First-principles data

Al2In2CaBaTe8 (P422, tetragonal), (001)-plane biaxial strain: -1% / PET-MAD-S 1.6 (machine-learned potential) / volume per atom 35.2 Å^3/atom
Ta8W intermetallic (I4/mmm, tetragonal) / r2SCAN meta-GGA / volume per atom 17.7 Å^3/atom
YSc2Mg8 intermetallic (C2/m, monoclinic) / r2SCAN meta-GGA / volume per atom 23.8 Å^3/atom
Mg6Ge2Si (Immm, orthorhombic) / r2SCAN meta-GGA / volume per atom 21.3 Å^3/atom
BaAgO2 (barium silver oxide) (P4/mmm, tetragonal) / r2SCAN+D4 / volume per atom 16.6 Å^3/atom
CaCsSbCl6 (P312, trigonal), (0001)-plane biaxial strain: +0.5% / GGA-PBEsol / volume per atom 35.6 Å^3/atom
Co2La2Si2C (C2/m, monoclinic) / r2SCAN meta-GGA / volume per atom 17.7 Å^3/atom
Sr4Zn3Ga (Pmm2) / r2SCAN meta-GGA / volume per atom 31.2 Å^3/atom
Cu2In2TeS3 (C2) / r2SCAN+rVV10 / volume per atom 22.9 Å^3/atom
BeAs (I-4m2) / r2SCAN meta-GGA / volume per atom 16.3 Å^3/atom
SiGe (P-4m2), +0.5% biaxial strain in the (100) plane / PET-OMat-S (machine-learned potential) / volume per atom 22.1 Å^3/atom
YSc4Ir5 intermetallic (P4/mmm, tetragonal), (001)-plane biaxial strain: +1.6% / r2SCAN meta-GGA / volume per atom 17.6 Å^3/atom
C4H2N2Te4 (P2_1/c, monoclinic), at 4.5 GPa / rVV10 / volume per atom 15.9 Å^3/atom
Gd4B2N5 (C2/m, monoclinic) / r2SCAN meta-GGA / volume per atom 12.9 Å^3/atom
In2NaK5NHS5 (P1, triclinic) / r2SCAN meta-GGA / volume per atom 26.9 Å^3/atom
Ca8In2Ge (calcium indium germanide) (C2/m, monoclinic) / r2SCAN meta-GGA / volume per atom 32.2 Å^3/atom